PET-OMat-S (machine-learned potential) run on Cu3Ni3Co [Imm2] finished: ΔEf = 0.05 eV/atom
HSE06 run on Pb4Al4Sc3Y [Cm] finished: ΔEf = -0.32 eV/atom
r2SCAN+D3(BJ) run on InTlCu2Se4 [I-4], 1 + 1 superlattice (remark: doubtful: it includes the strain energy of another functional's geometry) finished: ΔEf = -0.41 eV/atom
r2SCAN+D3(BJ)-ATM run on Ti2GaN [R-3m] finished: ΔEf = -1.31 eV/atom
r²SCAN run on La3Au9Sn2 [Immm] finished: ΔEf = -0.65 eV/atom
r2SCAN+U+rVV10 run on VTcOF5·4H2O [P21] finished: ΔEf = -1.73 eV/atom
PBEsol run on In2Al2CuNiCo2 [Pmm2], 1 + 1 superlattice finished: ΔEf = -0.16 eV/atom
r²SCAN run on In3Ni2Y [Cmcm] finished: ΔEf = -0.34 eV/atom